{"compound": "Sr2Mg(BO3)2", "space_group": "C2/m", "method": "DFT (r2SCAN)", "isochoric specific heat at 298 K [J/(g K)]": 0.584}
{"compound": "WRuCu", "space_group": "I4mm", "method": "DFT (LDA)", "density of states within about 0.2 eV of the Fermi level [states/eV per atom]": 0.935, "mean Fermi velocity [10⁵ m/s]": 2.185}
{"compound": "V3Cl8", "space_group": "C2/m, no. 12", "method": "r2SCAN+U+rVV10", "mean electron effective mass [m_e]": 7.10}
{"compound": "Sr2CaZn", "space_group": "Imm2, no. 44", "method": "DFT (r2SCAN)", "calculated band gap [eV]": 0.00}
{"compound": "Ni2Cu3Ga8", "space_group": "Cmmm, no. 65", "method": "DFT (r2SCAN)", "wavelength (dip in reflectance) [nm]": 670, "reflectance (dip in reflectance) [%]": 52}
{"compound": "URu2Al10", "space_group": "Cmcm, no. 63", "method": "DFT (r2SCAN)", "shear modulus [GPa]": 78.0, "Young's modulus [GPa]": 193, "Poisson ratio": 0.24, "density [g/cm³]": 5.63, "hydrostatic bulk modulus [GPa]": 123, "universal anisotropy index": 0.14}
{"compound": "ML bismuth oxyiodide in contact with aluminum(111)", "method": "r2SCAN+rVV10", "unrelaxed work of separation [J/m²]": 0.295, "spacing [Å]": 3.58, "work function of the contact [eV]": 4.12, "change of vacuum level on adding the sheet [eV]": 0.262}
{"compound": "BaRh3Pb6", "space_group": "Cmcm, no. 63", "method": "DFT (r2SCAN)", "electrons per atom (filled shells, Ba 5p)": 5.9, "band centre from the Fermi level (filled shells, Ba 5p) [eV]": -14.40, "electrons per atom (filled shells, Rh 4d)": 8.5, "band centre from the Fermi level (filled shells, Rh 4d) [eV]": -2.36, "electrons per atom (filled shells, Pb 6s)": 1.6, "band centre from the Fermi level (filled shells, Pb 6s) [eV]": -8.76}
{"compound": "ZnS2O6F2", "space_group": "P-3, no. 147", "method": "r2SCAN+rVV10", "mean Bader charge (Zn) [e]": 1.52, "mean Bader charge (S) [e]": 4.11, "mean Bader charge (O) [e]": -1.38, "mean Bader charge (F) [e]": -0.72}
{"compound": "Ag5Cu", "space_group": "P-3m1, no. 164", "system": "lithium dopant on a copper site (LiCu), substitution level 1/4", "method": "hybrid DFT (HSE06)", "substitution energy [eV]": -0.67}
{"compound": "LaCu2P2", "space_group": "I4/mmm", "method": "DFT (r2SCAN)", "volume [Å³/atom]": 17.1}
{"compound": "aluminium arsenate", "space_group": "P3121, no. 152", "system": "chlorine dopant on an oxygen site (ClO), direct coordinates 0.12 0.71 0.79, Wyckoff symbol 6c", "method": "hybrid DFT (HSE06)", "transition level above valence band (+1/-1) [eV]": 4.26, "transition level below conduction band (+1/-1) [eV]": 2.02}
{"compound": "Fe2Ni5Ga", "space_group": "Fmmm, no. 69", "method": "r2SCAN+SOC", "spin magnetisation [T]": 1.10}
{"compound": "orthorhombic lithium magnesium nitride", "system": "holes in the valence band", "method": "r2SCAN+SOC", "Seebeck coefficient at 300 K (doping 1e+18 per cm³) [μV/K]": 662, "Seebeck coefficient at 300 K (doping 1e+19 per cm³) [μV/K]": 465, "Seebeck coefficient at 300 K (doping 1e+20 per cm³) [μV/K]": 280, "Seebeck coefficient at 300 K (doping 1e+21 per cm³) [μV/K]": 141}
{"compound": "ordered MgTe0.2Se0.8", "space_group": "I-4m2, no. 119", "system": "holes in the valence band", "method": "r2SCAN+SOC", "Seebeck coefficient at 900 K (doping 1e+18 per cm³) [μV/K]": 723, "Seebeck coefficient at 900 K (doping 1e+19 per cm³) [μV/K]": 524, "Seebeck coefficient at 900 K (doping 1e+20 per cm³) [μV/K]": 325, "Seebeck coefficient at 900 K (doping 1e+21 per cm³) [μV/K]": 120}
{"compound": "Rb5PdAuO2", "space_group": "P4/mmm, no. 123", "method": "r2SCAN+rVV10", "colour CIELAB (L*)": 37, "colour CIELAB (a*)": 11, "colour CIELAB (b*)": -3, "colour CIELAB (C*)": 12}